Simulation summary

PBEsol predicts that LaHfNi2 [Amm2] (remark: without LO-TO splitting) has a maximum zone-center phonon frequency (no LO-TO splitting) of 176 cm-1.
r²SCAN+rVV10 gives CaBi2O(BO3)2 [Pnma] (remark: without LO-TO splitting) a maximum zone-center phonon frequency (no LO-TO splitting) of 1418 cm-1.
r²SCAN+U predicts that CrSrP2O7 [P2_1/c, no. 14] (remark: without LO-TO splitting) has a maximum zone-center phonon frequency (no LO-TO splitting) of 1193 cm-1.
r²SCAN+U gives CaNi2As2O8 [R-3, no. 148] (remark: has imaginary modes; without LO-TO splitting) a maximum zone-center phonon frequency (no LO-TO splitting) of 915 cm-1.
rVV10 predicts that Sb3S2 [I4/mmm, no. 139] (remark: without LO-TO splitting) has a maximum zone-center phonon frequency (no LO-TO splitting) of 207 cm-1.
r2SCAN predicts that B-tantalum pentoxide ((001) biaxial strain, ε = -1.5%) (remark: without LO-TO splitting) has a maximum zone-center phonon frequency (no LO-TO splitting) of 967 cm-1.
PBEsol predicts that Mg5HgS4Te2 [P3m1] (remark: without LO-TO splitting) has a maximum zone-center phonon frequency (no LO-TO splitting) of 378 cm-1.
r2SCAN predicts that La2O4 [C2/m, no. 12] (remark: without LO-TO splitting) has a maximum zone-center phonon frequency (no LO-TO splitting) of 906 cm-1.